Formula, Symmetry, Case, Theory, Result
ZnNbTi₂, P4/mmm, "double counting: fixed, bands: r2scan, kelvin: 600", r2SCAN+DMFT at 600 K with a fixed double counting, "magnetic ions' share of the states at the poorer edge of the gap by DMFT, taken as 0 if there is no gap or a wide band sets it 0.00 %"
MnRu3, P63/mmc, "double counting: fixed, bands: pbesol, kelvin: 600", PBEsol+DMFT at 600 K with a fixed double counting, "magnetic ions' share of the states at the poorer edge of the gap by DMFT, taken as 0 if there is no gap or a wide band sets it 0.00 %"
CrTi₄C₄, I4/m, -, PBEsol+DMFT at 600 K with a fixed double counting, "magnetic ions' share of the states at the poorer edge of the gap by DMFT, taken as 0 if there is no gap or a wide band sets it 0.00 %"
L10 iron palladium, -, "double counting: fixed, kelvin: 600", r2SCAN+DMFT at 600 K with a fixed double counting, "magnetic ions' share of the states at the poorer edge of the gap by DMFT, taken as 0 if there is no gap or a wide band sets it 0.00 %"
CrNbC, P4/nmm, "double counting: fixed, bands: pbesol, kelvin: 600", PBEsol+DMFT at 600 K with a fixed double counting, "magnetic ions' share of the states at the poorer edge of the gap by DMFT, taken as 0 if there is no gap or a wide band sets it 0.00 %"
Mn₃SiC, Cmcm, "j: 0.72, double counting: fixed, bands: r2scan, kelvin: 600", r2SCAN+DMFT at 600 K with J = 0.72 eV and a fixed double counting, "magnetic ions' share of the states at the poorer edge of the gap by DMFT, taken as 0 if there is no gap or a wide band sets it 0.00 %"
Pd₅Co₄, I4/mmm, "double counting: fixed, bands: r2scan, kelvin: 600", r2SCAN+DMFT at 600 K with a fixed double counting, "magnetic ions' share of the states at the poorer edge of the gap by DMFT, taken as 0 if there is no gap or a wide band sets it 0.00 %"
Fe₆Mn₂Ta, R3̄, -, r2SCAN+DMFT at 600 K with a fixed double counting, "magnetic ions' share of the states at the poorer edge of the gap by DMFT, taken as 0 if there is no gap or a wide band sets it 0.00 %; mean lasting moment of the Mn atoms by DMFT 2.07 μB"
L12-ordered Pt₃Ni, -, -, PBEsol+DMFT at 600 K with a fixed double counting, "magnetic ions' share of the states at the poorer edge of the gap by DMFT, taken as 0 if there is no gap or a wide band sets it 0.00 %"
MnTi, Pm3̄m, -, PBEsol+DMFT at 600 K with a fixed double counting, "magnetic ions' share of the states at the poorer edge of the gap by DMFT, taken as 0 if there is no gap or a wide band sets it 0.00 %; mean lasting moment of the Mn atoms by DMFT 0.65 μB"
Fe₈Th₃LaGe₈, P4/mmm, "double counting: fixed, bands: pbesol, kelvin: 600", PBEsol+DMFT at 600 K with a fixed double counting, "magnetic ions' share of the states at the poorer edge of the gap by DMFT, taken as 0 if there is no gap or a wide band sets it 0.00 %"
Fe₅Si, P3̄m1, -, PBEsol+DMFT at 600 K with a fixed double counting, "magnetic ions' share of the states at the poorer edge of the gap by DMFT, taken as 0 if there is no gap or a wide band sets it 0.00 %; mean lasting moment of the Fe atoms by DMFT 1.51 μB"
Rh₅NiMg₂Si₂, P4/mbm, "double counting: fixed, bands: r2scan, kelvin: 600", r2SCAN+DMFT at 600 K with a fixed double counting, "magnetic ions' share of the states at the poorer edge of the gap by DMFT, taken as 0 if there is no gap or a wide band sets it 0.00 %"
CrMgN₂, R3̄m, "j: 0.64, double counting: following, bands: pbesol, kelvin: 600", PBEsol+DMFT at 600 K with J = 0.64 eV, "magnetic ions' share of the states at the poorer edge of the gap by DMFT, taken as 0 if there is no gap or a wide band sets it 0.00 %"
AlMn₃B, Pm3̄m, "double counting: fixed, bands: pbesol, kelvin: 600", PBEsol+DMFT at 600 K with a fixed double counting, "magnetic ions' share of the states at the poorer edge of the gap by DMFT, taken as 0 if there is no gap or a wide band sets it 0.00 %"
AlFe₈Ta₂Ti, P3m1, -, PBEsol+DMFT at 600 K with a fixed double counting, "magnetic ions' share of the states at the poorer edge of the gap by DMFT, taken as 0 if there is no gap or a wide band sets it 0.00 %"